DFT results

- Mn3Fe2 in R-3m: r2SCAN bulk elastic modulus 100 GPa
- RhCuAl2 in P4/mmm: HSE03 bulk elastic modulus 167 GPa
- La4RuPt3 in Pmm2: r2SCAN bulk elastic modulus 84 GPa
- La4PoTe5 in Pmc2_1: r2SCAN+rVV10 bulk elastic modulus 50 GPa
- Ti4Si2CN in P-3m1: r2SCAN bulk elastic modulus 183 GPa
- La4Al in I4/m: r2SCAN bulk elastic modulus 36 GPa
- SnBi3Sb6 in P1: r2SCAN+rVV10 bulk elastic modulus 36 GPa
- HfZrGe2O8 in I-4m2: PBEsol bulk elastic modulus 209 GPa